Simulation summary

[DFT-r2SCAN] Ba2Pd6PtP (C2/m): principal EFG component Vzz at the Ba site = 2.22 ×10²¹ V/m², ηQ(Ba) = 0.02, unsigned quadrupole coupling constant (QCC) of Ba = 12.7 MHz, highest nuclear quadrupole resonance frequency of barium = 6.33 MHz, principal EFG component Vzz at the P site = -4.91 ×10²¹ V/m², ηQ(P) = 0.29
[r2SCAN+U] PuZrF7 (P21): principal EFG component Vzz at the Zr site = 1.44 ×10²¹ V/m², ηQ(Zr) = 0.78, unsigned quadrupole coupling constant (QCC) of Zr = 6.12 MHz, highest nuclear quadrupole resonance frequency of zirconium = 1.68 MHz
[r2SCAN+U] Ge₂KO₉V₃ (#194): principal EFG component Vzz at the K site = -3.34 ×10²¹ V/m², ηQ(K) = 0.03, unsigned quadrupole coupling constant (QCC) of K = 4.87 MHz, highest nuclear quadrupole resonance frequency of potassium = 2.44 MHz, principal EFG component Vzz at the Ge site = 3.36 ×10²¹ V/m², ηQ(Ge) = 0.15
[r2SCAN+rVV10] TeZn (#136): principal EFG component Vzz at the Zn site = 1.26 ×10²¹ V/m², ηQ(Zn) = 0.51, unsigned quadrupole coupling constant (QCC) of Zn = 3.73 MHz, highest nuclear quadrupole resonance frequency of zinc = 1.07 MHz, principal EFG component Vzz at the Te site = -6.17 ×10²¹ V/m², ηQ(Te) = 0.11
[r2SCAN+rVV10] GeS₃Te₃Y₈ (#166): principal EFG component Vzz at the Ge site = 0.57 ×10²¹ V/m², ηQ(Ge) = 0.00, unsigned quadrupole coupling constant (QCC) of Ge = 2.70 MHz, highest nuclear quadrupole resonance frequency of germanium = 0.451 MHz, principal EFG component Vzz at the Te site = -6.75 ×10²¹ V/m², ηQ(Te) = 0.61
[DFT-r2SCAN] Ni₅Pt₆W (#71): principal EFG component Vzz at the W site = -2.53 ×10²¹ V/m²
[DFT-r2SCAN] Pd₂PtSr₂ (#15): principal EFG component Vzz at the Sr site = 3.37 ×10²¹ V/m², ηQ(Sr) = 0.70, unsigned quadrupole coupling constant (QCC) of Sr = 24.9 MHz, highest nuclear quadrupole resonance frequency of strontium = 3.98 MHz, principal EFG component Vzz at the Pd site = 11.9 ×10²¹ V/m², ηQ(Pd) = 0.44
[DFT-r2SCAN] C₃Cr₂Ti₂ (#12): principal EFG component Vzz at the Ti site = 3.71 ×10²¹ V/m², ηQ(Ti) = 0.09, unsigned quadrupole coupling constant (QCC) of Ti = 22.1 MHz, highest nuclear quadrupole resonance frequency of titanium = 4.74 MHz, principal EFG component Vzz at the Cr site = -4.84 ×10²¹ V/m², ηQ(Cr) = 0.28
[DFT-r2SCAN] Ag₆InZn (#148): principal EFG component Vzz at the Ag site = -5.15 ×10²¹ V/m², ηQ(Ag) = 0.26, principal EFG component Vzz at the Zn site = 2.10 ×10²¹ V/m², ηQ(Zn) = 0.00, unsigned quadrupole coupling constant (QCC) of Zn = 6.18 MHz, highest nuclear quadrupole resonance frequency of zinc = 1.86 MHz
[r2SCAN+rVV10] BeSiTe₄Tl₂ (#121): principal EFG component Vzz at the Tl site = 1.24 ×10²¹ V/m², ηQ(Tl) = 0.96, principal EFG component Vzz at the Be site = -0.006 ×10²¹ V/m², ηQ(Be) = 0.00, unsigned quadrupole coupling constant (QCC) of Be = 0.0076 MHz, highest nuclear quadrupole resonance frequency of beryllium = 0.0038 MHz
[DFT-r2SCAN] In₈MgPd₆ (#148): principal EFG component Vzz at the Mg site = 2.46 ×10²¹ V/m², ηQ(Mg) = 0.00, unsigned quadrupole coupling constant (QCC) of Mg = 11.9 MHz, highest nuclear quadrupole resonance frequency of magnesium = 3.56 MHz, principal EFG component Vzz at the Pd site = -1.98 ×10²¹ V/m², ηQ(Pd) = 0.53
[DFT-r2SCAN] AuCCa₂Ir (#123): principal EFG component Vzz at the Ca site = -5.29 ×10²¹ V/m², ηQ(Ca) = 0.38, unsigned quadrupole coupling constant (QCC) of Ca = 5.22 MHz, highest nuclear quadrupole resonance frequency of calcium = 1.10 MHz, principal EFG component Vzz at the C site = -5.53 ×10²¹ V/m², ηQ(C) = 0.00
[DFT-r2SCAN] CaCu₄La₂Si₄ (#71): principal EFG component Vzz at the Ca site = 0.68 ×10²¹ V/m², ηQ(Ca) = 0.05, unsigned quadrupole coupling constant (QCC) of Ca = 0.675 MHz, highest nuclear quadrupole resonance frequency of calcium = 0.145 MHz, principal EFG component Vzz at the La site = -5.26 ×10²¹ V/m², ηQ(La) = 0.03
[DFT-r2SCAN] BrH₂LaS₂ (#11): principal EFG component Vzz at the La site = 3.52 ×10²¹ V/m², ηQ(La) = 0.71, unsigned quadrupole coupling constant (QCC) of La = 17.5 MHz, highest nuclear quadrupole resonance frequency of lanthanum = 3.55 MHz, principal EFG component Vzz at the Br site = -6.43 ×10²¹ V/m², ηQ(Br) = 0.83
[r2SCAN+rVV10] C₁₁H₁₆BrN (#4): principal EFG component Vzz at the N site = -2.10 ×10²¹ V/m², ηQ(N) = 0.98, unsigned quadrupole coupling constant (QCC) of N = 1.04 MHz, highest nuclear quadrupole resonance frequency of nitrogen = 1.03 MHz, principal EFG component Vzz at the Br site = 6.19 ×10²¹ V/m², ηQ(Br) = 0.23
[DFT-r2SCAN] AuBa₄ (#141): principal EFG component Vzz at the Ba site = -2.90 ×10²¹ V/m², unsigned quadrupole coupling constant (QCC) of Ba = 16.6 MHz, highest nuclear quadrupole resonance frequency of barium = 8.61 MHz
[DFT-r2SCAN] HgO₆SrTi₂ (#15): principal EFG component Vzz at the Sr site = 7.37 ×10²¹ V/m², ηQ(Sr) = 0.29, unsigned quadrupole coupling constant (QCC) of Sr = 54.4 MHz, highest nuclear quadrupole resonance frequency of strontium = 9.00 MHz, principal EFG component Vzz at the Ti site = -2.24 ×10²¹ V/m², ηQ(Ti) = 0.63
[DFT-r2SCAN] AlFrO₈S₂ (#147): principal EFG component Vzz at the S site = -3.17 ×10²¹ V/m², ηQ(S) = 0.00, unsigned quadrupole coupling constant (QCC) of S = 5.31 MHz, highest nuclear quadrupole resonance frequency of sulfur = 2.66 MHz
[DFT-r2SCAN] NaO₆Sr₂Te (#14): principal EFG component Vzz at the Na site = -0.40 ×10²¹ V/m², ηQ(Na) = 0.96, unsigned quadrupole coupling constant (QCC) of Na = 0.999 MHz, highest nuclear quadrupole resonance frequency of sodium = 0.570 MHz, principal EFG component Vzz at the Sr site = -3.61 ×10²¹ V/m², ηQ(Sr) = 0.22
[DFT-r2SCAN] IrMn₃Ta₂ (#166): principal EFG component Vzz at the Ta site = -7.14 ×10²¹ V/m², ηQ(Ta) = 0.58, unsigned quadrupole coupling constant (QCC) of Ta = 547 MHz, highest nuclear quadrupole resonance frequency of tantalum = 113 MHz, principal EFG component Vzz at the Mn site = -3.25 ×10²¹ V/m²
[DFT-r2SCAN] AgCdF₆Rh (#102): principal EFG component Vzz at the Ag site = 1.82 ×10²¹ V/m², ηQ(Ag) = 0.71, principal EFG component Vzz at the Cd site = 3.72 ×10²¹ V/m², ηQ(Cd) = 0.07, principal EFG component Vzz at the Rh site = 2.76 ×10²¹ V/m², ηQ(Rh) = 0.10
[DFT-r2SCAN] Ir₄RhSc₅ (#123): principal EFG component Vzz at the Rh site = 0.49 ×10²¹ V/m², ηQ(Rh) = 0.00
[DFT-r2SCAN] Cu₂MnPt (#123): principal EFG component Vzz at the Mn site = 3.48 ×10²¹ V/m², ηQ(Mn) = 0.00, unsigned quadrupole coupling constant (QCC) of Mn = 27.7 MHz, highest nuclear quadrupole resonance frequency of manganese = 8.32 MHz, principal EFG component Vzz at the Cu site = 3.23 ×10²¹ V/m², ηQ(Cu) = 0.21
[DFT-r2SCAN] Ga₃N₃Sc₂Zr₄ (#15): principal EFG component Vzz at the Sc site = 1.02 ×10²¹ V/m², ηQ(Sc) = 0.06, unsigned quadrupole coupling constant (QCC) of Sc = 5.41 MHz, highest nuclear quadrupole resonance frequency of scandium = 1.16 MHz